Simulation summary

Compound; Space group; Case; Functional; Remark; Result
BeGeN2 (1 1 1) surface; C222; -; r²SCAN; may be polar; surface energy 2.72 J/m^2
SrRh2Zn3; Cmcm; -; r²SCAN; -; "colour parameter L* 79; redness (a*) -2; b* coordinate in CIELAB colour space 7; CIELAB chroma C* 7"
Cs3CeY2Se6; C2/m; -; r2SCAN+rVV10 shifted to the HSE06 gap; -; "refractive index extrapolated to infinite wavelength 2.07; high-frequency relative permittivity 4.28; index of refraction n for 589 nm light 2.13; birefringence in the long-wavelength limit 0.053; birefringence (λ = 589 nm) 0.063; Abbe number Vd 25"
Zn3Mn2Ta4O16; P1; -; r2SCAN+U; -; net magnetization 0.00 Bohr magnetons per atom
CsLi6NbO6; R-3m; -; r2SCAN + SOC; -; "VB spin splitting 0.00 meV; spin-splitting parameter α of the valence band 0.00 eV Å; spin splitting ΔCB 0.00 meV; spin-splitting coefficient αCB 0.00 eV Å"
Ti3TaAl4; C2; -; r2SCAN+SOC; -; calculated E_gap 0.00 eV
Cs2RbAgF4; Immm; -; GGA-PBEsol; -; "average electronic part of the relative permittivity 2.626; directionally averaged long-wavelength refractive index 1.621"
AuICl4; C2/c; -; r2SCAN+rVV10; -; "electric field gradient Vzz at I 195 ×10²¹ V/m²; I quadrupolar asymmetry parameter ηQ 0.02; absolute value of the nuclear quadrupole coupling constant of iodine 3250 MHz; frequency of the uppermost I NQR line 975 MHz"
Li3CrO4; Pc; -; HSE; -; magnitude of the largest Cr magnetic moment within atomic spheres 0.79 Bohr magnetons
Mn2TiO6; Pnnm; -; HSE; -; calculated E_gap 2.34 eV
TaPt12Al3; P4/mmm; -; r²SCAN; -; DOS at EF 0.45 per eV per atom
PbGe; Cm; -; HSE03; -; atomic volume 29.9 Å³/atom
Ba3GaO5; I4/mcm; fluorine substituting for oxygen (14-fold site), 1 in 20; r²SCAN; -; "a 7.240 Å; unit-cell edge length c 11.80 Å; average distance from the impurity site to the 14 nearest atoms 3.064 Å; volume change per atom 0.031 %"
Ba2PdZrO6; Fm-3m; at 300 K; r²SCAN; -; "frequency below which phonons contribute 50% of κL 74 cm^-1; frequency below which phonons contribute 90% of κL 239 cm^-1"
YHfCoGe2; I-4m2; -; MACE-MPA-0 (machine-learned potential); -; softest optical mode frequency at q = 0 (negative if unstable) 77.70 cm^-1
LiRh2Mg; Fm-3m; -; optB86b-vdW; -; heat of formation -0.15 eV per atom
Be2SnSiAs4; I-4; -; r²SCAN; -; "rigidity modulus 53 GPa; Young's modulus 129 GPa"
CaHfH4; I4_1/amd; -; r2SCAN, for the best-conducting or the mean polarisation; above a zero of ε1 at 2.09 eV that is too damped to count; lowest plasmon energy ħω_p (highest-conductivity or averaged polarization) 5.90 eV
Ba2Cu3AgO4; C2/m; -; HSE03; doubtful: it includes the strain energy of another functional's geometry; enthalpy of mixing ΔH_mix from the I41/amd end members BaAg2O2 and BaCu2O2 -2.827 meV per atom
Cs2AgInCl6 double perovskite; Fm-3m; n-type conduction; r2SCAN + SOC; -; "thermopower at 600 K for a doping level of 1e+18 cm⁻³ -429 μV/K; thermopower at 600 K for a doping level of 1e+19 cm⁻³ -236 μV/K; thermopower at 600 K for a doping level of 1e+20 cm⁻³ -82 μV/K"
Zr5SiSb2; I4/mcm; -; r²SCAN; -; Fermi-level DOS including spin-orbit effects 0.59 per eV per atom
Mg30NiFeO32; P4/mmm; -; r2SCAN+U; -; atomic volume 9.3 Å³/atom
ErBiW2O9; Pnma; -; HSE; 4f levels left out; "calculated min. direct gap 4.36 eV; calculated band gap with SOC 4.14 eV; calculated minimum vertical band gap in the presence of SOC 4.27 eV"
Na2NpPuN4; P2/m; at 300 K; r²SCAN; -; "median phonon MFP for thermal transport 22 nm; median vg (heat carriers) 2.9 km/s; median lifetime of heat-carrying phonons 6.9 ps"